DFT results

Formula, Space group, Case, Method, Remark, Formation energy from the elements [eV per atom], measured
La2CuZrO6, No. 11, -, r2SCAN+U, -, -3.2, -
TlV3O9, No. 9, -, r2SCAN+rVV10, -, -2.2, -
BaSrCrO4, P21/m, -, hybrid DFT (HSE06), -, -2.6, -
RbCuZrSe3, No. 63, -, RPBE, -, -1.1, -
Li2V3WN6, No. 12, -, DFT (r2SCAN), -, -1.1, -
NiSn4, No. 152, -, BEEF-vdW, doubtful: it includes the strain energy of another functional's geometry, 0.0, -
Cu3Ag, I4/mmm, -, DFT (r2SCAN), -, 0.1, -
Mo1.25Ta3.75Si3, No. 140, configurationally random alloy, DFT (r2SCAN), -, -0.6, -
Hf3C2S2, No. 166, -, DFT (r2SCAN), -, -1.3, -
BaAl4Se7, No. 7, -, B3LYP, -, -1.4, -
Pb4SnSTe4, No. 8, -, PET-OMAD-S (machine-learned potential), -, -0.4, -
KPb6MoS24, Pm, -, r2SCAN+rVV10, -, -0.3, -
Mn2Ni5Ge, No. 55, -, DFT (r2SCAN), -, -0.3, -
NiAlS2, No. 24, -, DFT (r2SCAN), -, -0.9, -
delta-Y2Si2O7, No. 62, -, DFT (r2SCAN), -, -3.5, -
Cd2HgSe2Te, No. 8, -, PET-OMAD-S (machine-learned potential), -, -0.4, -
InGeTe3, P21/m, -, DFT (PBEsol), -, -0.1, -
Ni2Pt, No. 11, -, DFT (r2SCAN), -, -0.1, -
Ga3AlN3Sb, No. 156, -, DFT (r2SCAN), -, -0.4, -
Nd2Te3, Pnma, -, DFT (LDA), -, -1.5, Nd2Te3 (phase not stated): formation enthalpy -190 kcal/mol (298 K)
CaPt5Si3, No. 63, -, DFT (r2SCAN), -, -0.8, -
CdHg3Se2Te2, No. 35, -, vdW-DF3-opt1, -, -0.2, -
Fr2NiH6, No. 225, -, DFT (r2SCAN), -, -0.2, -
Ag4Zn2Si2Se7S, No. 1, -, DFT (PBEsol), -, -0.4, -
NbSn2Te3SSe2, No. 8, -, optPBE-vdW, -, -0.4, -
Hf5Ga2C3, No. 166, -, DFT (r2SCAN), -, -0.9, -
Sn3IrF3, R3m, -, r2SCAN+rVV10, -, -1.7, -
MgLuNO, No. 51, -, MACE-MPA-0 (machine-learned potential), -, -2.3, -
Ag3MoSe4, No. 215, -, r2SCAN+rVV10, -, -0.2, -
AgInF4, C2/c, -, DFT (r2SCAN), -, -2.2, -
S, R-3, -, rev-vdW-DF2, -, 0.0, "S (β (monoclinic), P21/c): formation enthalpy 0.3 kJ/mol, or 0.0031 eV/atom"
Fe5Ni2, C2/m, -, DFT (PBEsol), -, 0.1, -